* YCuSi2 (Cmcm): r2SCAN+rVV10 calculated energy band gap 0.00 eV
* rhombohedral cesium neodymium telluride (CsNdTe2) (R-3m, #166): hybrid DFT (HSE06) (remark: 4f levels left out) calculated energy band gap 1.81 eV
* orthorhombic intermetallic Co3Cu2Al8(110) surface (Cmmm, #65), 6.5 Å film: DFT (r2SCAN) calculated energy band gap 0.00 eV
* CsCrGe2Br8 (P-3): r2SCAN+U+rVV10 calculated energy band gap 1.54 eV